Simulation summary

1. Hf₁₅O₃₁Sr in P1: DFT (r2SCAN) electrons per atom (filled shells, Hf 5d) 1.7, band centre from the valence band top (filled shells, Hf 5d) -3.33 eV, electrons per atom (filled shells, O 2p) 4.9, band centre from the valence band top (filled shells, O 2p) -2.34 eV
2. Cs₂F₁₂RbRh₃ in R-3m: DFT (r2SCAN) electrons per atom (filled shells, Cs 5p) 6.0, band centre from the valence band top (filled shells, Cs 5p) -6.59 eV, electrons per atom (filled shells, Rb 4p) 6.0, band centre from the valence band top (filled shells, Rb 4p) -8.77 eV, electrons per atom (filled shells, Rh 4d) 7.1, band centre from the valence band top (filled shells, Rh 4d) -2.09 eV
3. Ca₂Pt₂Sr₃ in C2/m: DFT (r2SCAN) electrons per atom (filled shells, Pt 5d) 9.6, band centre from the Fermi level (filled shells, Pt 5d) -2.95 eV
4. Si₁₉Te₈ in R3c: DFT (r2SCAN) electrons per atom (filled shells, Si 3p) 2.7, electrons per atom (filled shells, Te 5s) 1.8, band centre from the valence band top (filled shells, Te 5s) -10.76 eV, electrons per atom (filled shells, Te 5p) 4.2, band centre from the valence band top (filled shells, Te 5p) -2.36 eV
5. C₄H₁₀HgS₂ in C2/c: r2SCAN+rVV10 electrons per atom (filled shells, S 3p) 4.6, band centre from the valence band top (filled shells, S 3p) -2.27 eV
6. BGGS in P1: DFT (r2SCAN) electrons per atom (filled shells, Ba 5p) 6.0, band centre from the valence band top (filled shells, Ba 5p) -12.34 eV, electrons per atom (filled shells, Ga 4s) 1.0, band centre from the valence band top (filled shells, Ga 4s) -7.28 eV, electrons per atom (filled shells, Ga 4p) 1.7, electrons per atom (filled shells, Ge 4s) 1.2
7. BaCoO₆Rh in P1: r2SCAN+U electrons per atom (filled shells, Ba 5p) 5.9, band centre from the valence band top (filled shells, Ba 5p) -10.58 eV, electrons per atom (filled shells, Co 3d) 6.9, band centre from the valence band top (filled shells, Co 3d) -3.46 eV, electrons per atom (filled shells, Rh 4d) 6.5, band centre from the valence band top (filled shells, Rh 4d) -4.45 eV
8. ordered Zr₀.₅Ti₀.₅Nb₂ in P2/m: DFT (r2SCAN) electrons per atom (filled shells, Zr 4d) 3.1, band centre from the Fermi level (filled shells, Zr 4d) -1.62 eV, electrons per atom (filled shells, Ti 3d) 2.7, band centre from the Fermi level (filled shells, Ti 3d) -1.18 eV, electrons per atom (filled shells, Nb 4d) 4.3, band centre from the Fermi level (filled shells, Nb 4d) -1.63 eV